First-principles data

formula	symmetry	functional	unit cell volume [Å³]	number of formula units Z
tetragonal AgRb4CsO2Te	No. 123	r2SCAN	317.5	1